Simulation summary

Task: estimate the r2SCAN+rVV10 result for C10H16Cl4Se (C2/c, #15).
Answer: distance to the next valence band 0.06 eV

Task: estimate the r2SCAN+rVV10 result for Fm-3m Pt(111) on I4/mmm VNi3(112).
Answer: work of separation 5.05 J/m², shortest distance across 2.40 Å and contact potential 0.594 eV

Task: estimate the RPA+ on HSE06's orbitals result for W migration by the interstitial mechanism in BN (zinc-blende, charge +2) (remark: r2SCAN's value in the smaller cell, where this and the later corrections are taken, differs from the larger cell's by 0.29 eV; this method missed its lab check).
Answer: migration barrier (in all three dimensions) 2.09 eV

Q: What does DFT (r2SCAN) give for LiLa2VO6 (P-1)?
A: The vibrational free energy (50 K) is 65 meV/atom, the vibrational free energy (100 K) is 64 meV/atom, the vibrational free energy (200 K) is 54 meV/atom, the vibrational free energy (298 K) is 36 meV/atom, the vibrational free energy (600 K) is -54 meV/atom and the vibrational free energy (1000 K) is -228 meV/atom.